Computed values

Within r²SCAN, TbPdSn (Pnma, orthorhombic) is found to have a λe-ph of 0.47, a relative contribution of the three lowest phonon branches to λ of 18 %, a superconducting transition temperature neglecting 4f magnetic moments of 0.50 K, an anisotropic superconducting Tc neglecting 4f magnetic moments of 0.54 K, a McMillan Tc neglecting 4f magnetic moments of 0.56 K and an Allen-Dynes superconducting critical temperature in the absence of 4f moments of 0.57 K.

WMo (Fd-3m, cubic) was studied in r²SCAN, where its λe-ph equals 0.31, its relative contribution of the three lowest phonon branches to λ equals 23 %, its superconducting Tc equals 0.00 K, its anisotropic superconducting transition temperature equals 0.00 K, its renormalized Sommerfeld coefficient γ0(1 + λep) equals 2.7 mJ/(K² mol of formula units) and its total DOS at the Fermi level (both spins) equals 0.43 per eV per atom.

Within r²SCAN, MgTa₃Ru₄ (I4/mmm, tetragonal) is found to have a λe-ph of 0.44, a relative contribution of the three lowest phonon branches to λ of 20 %, a superconducting Tc of 0.62 K, an anisotropic superconducting transition temperature of 1.5 K, a Tc^McMillan of 0.70 K and an Allen–Dynes Tc of 0.71 K.

Within PBEsol with spin–orbit coupling, δ-U₂Ti is found to have a λe-ph of 0.58, a relative contribution of the three lowest phonon branches to λ of 60 %, a superconducting Tc of 1.3 K, an anisotropic superconducting transition temperature of 1.8 K, a Tc^McMillan of 1.6 K and an Allen–Dynes Tc of 1.7 K.

LaMg₂AuSn (I4mm, tetragonal) was studied in PBEsol with spin–orbit coupling, where its λe-ph equals 0.32, its relative contribution of the three lowest phonon branches to λ equals 47 %, its superconducting Tc equals 0.00 K, its anisotropic superconducting transition temperature equals 0.00 K, its renormalized Sommerfeld coefficient γ0(1 + λep) equals 6.6 mJ/(K² mol of formula units) and its total DOS at the Fermi level (both spins) equals 0.43 per eV per atom.

Within r²SCAN, Zr₁₀Ge₆C (P-31m, trigonal) is found to have a λe-ph of 0.37, a relative contribution of the three lowest phonon branches to λ of 17 %, a superconducting Tc of 0.16 K, an anisotropic superconducting transition temperature of 0.17 K, a Tc^McMillan of 0.18 K and an Allen–Dynes Tc of 0.18 K.

Within r²SCAN, Zr₆AuIn (Pm-3, cubic) is found to have a λe-ph of 0.44, a relative contribution of the three lowest phonon branches to λ of 15 %, a superconducting Tc of 0.58 K, an anisotropic superconducting transition temperature of 0.62 K, a Tc^McMillan of 0.65 K and an Allen–Dynes Tc of 0.66 K.

In3Se2 (R-3m) was studied in r²SCAN, where its λe-ph equals 0.48, its relative contribution of the three lowest phonon branches to λ equals 22 %, its superconducting Tc equals 0.56 K, its anisotropic superconducting transition temperature equals 0.62 K, its Tc^McMillan equals 0.66 K and its Allen–Dynes Tc equals 0.67 K.